When Cl₈Cs₂Sr₃ [C2/m, no. 12] is calculated with r2SCAN+rVV10, the E above hull is 80 meV atom⁻¹, the cohesive energy Ec is 4.07 eV/atom and the volumetric mass density is 2.67 g/cc.
We ran r²SCAN on tetragonal perovskite barium metatitanate and found that its E above hull is 0.0 meV atom⁻¹, its cohesive energy Ec is 6.46 eV/atom and its volumetric mass density is 5.97 g/cc. As measured, it has a density of 6000 kg/m³ (tetragonal).
When F₅PuSr [C2/c, no. 15] is calculated with r2SCAN+U, the E above hull is 63 meV atom⁻¹ and the volumetric mass density is 6.87 g/cc.
We ran r²SCAN on BrInO₄Sb₂ [P4/mmm, no. 123] and found that its E above hull is 20 meV atom⁻¹, its cohesive energy Ec is 3.96 eV/atom, its volumetric mass density is 6.58 g/cc and its energy of formation including the spin-orbit interaction is -1.421 eV/atom.
When AsNaTe₂ [C2, no. 5] is calculated with r2SCAN+rVV10, the E above hull is 26 meV atom⁻¹, the cohesive energy Ec is 2.72 eV/atom, the volumetric mass density is 4.88 g/cc and the energy of formation including the spin-orbit interaction is -0.420 eV/atom.
When C₇H₇BBr₂O₄ [P1̄, no. 2] is calculated with r2SCAN+rVV10, the E above hull is 251 meV atom⁻¹, the cohesive energy Ec is 4.86 eV/atom and the volumetric mass density is 2.17 g/cc.
When Cu₂NbNdO₈Sr₂ [I4/mcm, no. 140] is calculated with r2SCAN+U (remark: 4f levels left out), the E above hull is 0.0 meV atom⁻¹, the volumetric mass density is 6.26 g/cc and the net magnetic moment excluding 4f moments is 0.00 μB per formula unit.
We ran r²SCAN on CmBN₂ [R3̄c, no. 167] and found that its E above hull is 0.0 meV atom⁻¹, its cohesive energy Ec is 6.37 eV/atom, its volumetric mass density is 9.96 g/cc, its total moment μ_tot is 0.00 μB per formula unit and its energy of formation including the spin-orbit interaction is -1.468 eV/atom.
We ran r²SCAN on AuF₉K₃Li₂ [C2/m, no. 12] and found that its E above hull is 31 meV atom⁻¹, its cohesive energy Ec is 3.58 eV/atom, its volumetric mass density is 4.01 g/cc and its energy of formation including the spin-orbit interaction is -2.454 eV/atom.
We ran r²SCAN on AgCdF₆Ga [P3̄1c, no. 163] and found that its E above hull is 39 meV atom⁻¹, its cohesive energy Ec is 3.70 eV/atom and its volumetric mass density is 5.18 g/cc.
When BrInO₈S₂ [C2/m, no. 12] is calculated with r²SCAN, the E above hull is 48 meV atom⁻¹, the cohesive energy Ec is 3.97 eV/atom and the volumetric mass density is 3.26 g/cc.
We ran r²SCAN on CdCs₃F₉Mg₂ [P3̄m1, no. 164] and found that its E above hull is 26 meV atom⁻¹, its cohesive energy Ec is 4.19 eV/atom and its volumetric mass density is 5.18 g/cc.
We ran r2SCAN+rVV10 on Cl₈LiNaY₂ [Cmmm, no. 65] and found that its E above hull is 30 meV atom⁻¹, its cohesive energy Ec is 4.31 eV/atom and its volumetric mass density is 2.62 g/cc.
When C₁₁H₈Cl₃HgN₃O [P1̄, no. 2] is calculated with r2SCAN+rVV10, the E above hull is 275 meV atom⁻¹, the cohesive energy Ec is 4.82 eV/atom, the volumetric mass density is 2.62 g/cc and the energy of formation including the spin-orbit interaction is -0.171 eV/atom.
When C₁₇H₉Cl₂NO₃Zn [P1̄, no. 2] is calculated with r2SCAN+rVV10, the E above hull is 237 meV atom⁻¹, the cohesive energy Ec is 5.40 eV/atom and the volumetric mass density is 1.91 g/cc.
We ran r2SCAN+U on LaO₆Sr₂U [P2₁/c, no. 14] and found that its E above hull is 0.0 meV atom⁻¹ and its volumetric mass density is 6.58 g/cc.
When ZrTiFe2Ir2Al2 [P-4m2] is calculated with r²SCAN, the E above hull is 74 meV atom⁻¹, the cohesive energy Ec is 5.85 eV/atom, the volumetric mass density is 10.25 g/cc and the energy of formation including the spin-orbit interaction is -0.699 eV/atom.
We ran r²SCAN on CaBi2O6 [P-31m] and found that its E above hull is 28 meV atom⁻¹, its cohesive energy Ec is 4.11 eV/atom, its volumetric mass density is 6.94 g/cc and its energy of formation including the spin-orbit interaction is -1.375 eV/atom.
We ran r2SCAN+U on FeVO₄ (iron orthovanadate) [I4̄, no. 82] and found that its E above hull is 60 meV atom⁻¹ and its volumetric mass density is 2.17 g/cc. As measured, FeVO4 (P-1) has a density of 3.68 g/cm³.
We ran r²SCAN on K9Eu3Si12O32F2 [P-1] and found that its E above hull is 0.0 meV atom⁻¹, its cohesive energy Ec is 5.74 eV/atom and its volumetric mass density is 3.16 g/cc.
When CuLiS₃U [Cmcm, no. 63] is calculated with r²SCAN, the E above hull is 31 meV atom⁻¹, the cohesive energy Ec is 4.66 eV/atom, the volumetric mass density is 5.50 g/cc and the energy of formation including the spin-orbit interaction is -1.359 eV/atom.
We ran r2SCAN+U+rVV10 on Ag₂Br₈Mn₃ [R3̄m, no. 166] and found that its E above hull is 34 meV atom⁻¹ and its volumetric mass density is 4.86 g/cc.
We ran r2SCAN+rVV10 on KAgSn2Cl6 [P1] and found that its E above hull is 55 meV atom⁻¹, its cohesive energy Ec is 3.19 eV/atom, its volumetric mass density is 3.58 g/cc and its energy of formation including the spin-orbit interaction is -1.294 eV/atom.
We ran r2SCAN+U on F₅FrNiOTi [Imma, no. 74] and found that its E above hull is 14 meV atom⁻¹, its volumetric mass density is 5.26 g/cc and its energy of formation including the spin-orbit interaction is -3.049 eV/atom.